First-principles data

At the AMSET without the carriers' screening of phonons (r²SCAN's bands fitted to HSE06's, with spin-orbit coupling) level, Sb2Te3 in P-3m1 (temperature: 300, bands: hse06, carriers: holes, doping: 19) shows a Seebeck coefficient with 10¹⁹ holes per cm³ at 300 K by AMSET of 94 μV/K, a peak power factor with holes at 300 K by AMSET of 4.0 μW/(cm K²), a peak power factor with holes at 300 K by AMSET along the best axis of 4.8 μW/(cm K²), a ratio of the best axis's peak power factor with holes at 300 K by AMSET to the worst axis's at that doping of 2.0 and a peak figure of merit with holes at 300 K for an assumed lattice of 0.11.